SnGe3O8 (Cmmm) was studied in r²SCAN+rVV10, where its cell volume (24 atoms) equals 240.2 Å³.
Within DFT-r2SCAN, Ba2SbTaO6 (P4/mmm) is found to have a cell volume of 151.1 Å³ and a number of formula units Z of 1.
Ni (Im-3m) was studied in DFT (LDA), where its cell volume equals 20.26 Å³, its number of atoms in the cell equals 2 and its volume per atom equals 10.13 Å³.
Within DFT (LDA), ReCoIn (I4mm) is found to have a cell volume of 85.72 Å³, a number of formula units Z of 2 and a volume per atom of 14.29 Å³.
TlNbF6 (R-3) was studied in r²SCAN+rVV10, where its cell volume (hexagonal axes) equals 369.6 Å³ and its number of atoms in the cell equals 24.
Within TPSS, fcc thorium is found to have a cell volume of 126.8 Å³ and a number of atoms in the cell of 4.
YSc2In2N5 (Immm) was studied in MACE-MPA-0 (machine-learned potential), where its cell volume (Z = 2) equals 256.6 Å³.
MoRu3Si2 (P4/mmm) was studied in DFT-r2SCAN, where its cell volume (Z = 1) equals 78.32 Å³.
Sc7AlN8 (Fmm2) was studied in DFT-PBEsol, where its cell volume (64 atoms) equals 815.4 Å³.
Within r²SCAN-L, YRh2NiB (P4/mmm) is found to have a cell volume (Z = 1) of 70.50 Å³ and a volume per atom of 14.10 Å³.
Within DFT-r2SCAN, MgBe5SiC4 (P-42m) is found to have a cell volume (Z = 1) of 92.73 Å³.
Within r²SCAN+rVV10, Sr2GeSi (Amm2) is found to have a cell volume (8 atoms) of 223.0 Å³.
Within DFT (LDA), Sc2MgSe4 (R3m) is found to have a cell volume (hexagonal axes) of 525.6 Å³ and a number of atoms in the cell of 21.
Within DFT-r2SCAN, NiHf (R-3m) is found to have a cell volume (hexagonal axes, Z = 3) of 100.7 Å³.
Sr2TeBr2 (C2/m) was studied in r²SCAN+D3(BJ), where its cell volume (Z = 2) equals 369.7 Å³.
Zr3Te4 (R-3m) was studied in rev-vdW-DF2, where its cell volume (hexagonal axes, 21 atoms) equals 590.7 Å³.
Within DFT-r2SCAN, vacancy-ordered double perovskite Rb2SnCl6 (Fm-3m) is found to have a cell volume of 1047 Å³ and a number of atoms in the cell of 36.
PtGeS (P2_13) was studied in DFT-r2SCAN, where its cell volume (Z = 4) equals 205.5 Å³ and its volume per atom equals 17.12 Å³.
Within DFT-PBEsol, Ag4Si2Te5Se (Cm) is found to have a cell volume of 682.9 Å³ and a number of atoms in the cell of 24.
Within DFT-r2SCAN, MnFe (P4/mmm) is found to have a cell volume of 25.36 Å³ and a number of formula units Z of 1.
Within DFT-PBEsol, HfTi2GeO8 (Pmm2) is found to have a cell volume (Z = 1) of 141.8 Å³ and a volume per atom of 11.82 Å³.
SnSi2 (Cm) was studied in DFT-PBEsol, where its cell volume (Z = 8) equals 586.0 Å³.
Within DFT-r2SCAN, Y3NbO7 (C2221) is found to have a cell volume of 585.2 Å³ and a number of atoms in the cell of 44.
Within DFT-PBEsol, La2PdCuSb4 (P-4m2) is found to have a cell volume of 195.2 Å³ and a number of formula units Z of 1.